When Al2SrBa2As4 [C2/m] is calculated with HSE06+SOC, the undoped carriers of each sign (600 K) is 3.1e+16 per cm³ and the undoped carriers of each sign (900 K) is 7.2e+17 per cm³.

We ran HSE06+SOC on n-type carriers in Bi2Ba2O5 [P4/mmm] and found that its Seebeck coefficient at 600 K (doping 1e+18 per cm³) is -34 μV/K, its Seebeck coefficient at 600 K (doping 1e+19 per cm³) is -37 μV/K, its Seebeck coefficient at 600 K (doping 1e+20 per cm³) is -65 μV/K and its Seebeck coefficient at 600 K (doping 1e+21 per cm³) is -39 μV/K.

We ran DFT (r2SCAN) on a configurationally random alloy of GdTaxNb1−xO4 (x = 0.875) [C2/c] and found that its mean sizes of spin moments in atomic spheres (Gd) is 6.87 μB.

We ran DFT (PBEsol) on HfCa6S8 [Fm-3m] and found that its bulk modulus is 55 GPa.

When Co3Ni2Pt2 [C2/m] is calculated with DFT (r2SCAN) (remark: metallic, and in good metals electrons carry most of the heat), the bulk over shear modulus is 2.43, the longitudinal sound speed is 5.06 km/s, the transverse sound speed is 2.61 km/s, the mean sound speed is 2.92 km/s, the Debye temperature is 378 K and the minimum lattice thermal conductivity is 1.1 W/(m K).

When PbFeTe2O6 [C2/c] is calculated with r²SCAN+U+rVV10, the field gradient Vzz (Pb) is -8.18 ×10²¹ V/m², the field gradient's asymmetry (Pb) is 0.57, the field gradient Vzz (Fe) is 8.79 ×10²¹ V/m², the field gradient's asymmetry (Fe) is 0.94, the field gradient Vzz (Te) is -45.3 ×10²¹ V/m² and the field gradient's asymmetry (Te) is 0.16.

When Rb3CuMn2Br9 [P-3m1] is calculated with r²SCAN+U+rVV10, the states at the Fermi level per eV per atom of its element (Cu 3d) is 0.78, the states at the Fermi level per eV per atom of its element (Mn 3d) is 0.074 and the states at the Fermi level per eV per atom of its element (Br 4p) is 0.12.

When Al4GaPAs4 [Imm2] (at 3 gigapascals) is calculated with r²SCAN+D3(BJ)-ATM+SOC, the volume is 21.4 Å³/atom.